DFT results

| crystal | space group | method | result |
|---|---|---|---|
| Cs4B6Sb11 | No. 146 | r²SCAN | thermal-conductivity-weighted median phonon mean free path at 300 K from r2SCAN BTE calculations 22.5 nm; four-phonon scattering rate of heat-carrying phonons normalized to their total rate at 300 K (Boltzmann equation, r2SCAN functional) 12.0 % |
| Y2RuAg | Fm-3m | r²SCAN | ε′(633 nm) -4.5; imaginary part of the dielectric constant at a wavelength of 633 nm 15 |